Simulation summary

Rb2Se4SrZn2 (space group C2/m) | r2SCAN+rVV10 | nearest neighbours (Zn–Se): 2.39 Å | nearest neighbours (Sr–Se): 3.03 Å | nearest neighbours (Rb–Se): 3.45 Å
AgBr6LiPb2 (space group R3) | r2SCAN+rVV10 | nearest neighbours (Li–Br): 2.68 Å | nearest neighbours (Ag–Br): 2.80 Å | nearest neighbours (Pb–Br): 3.01 Å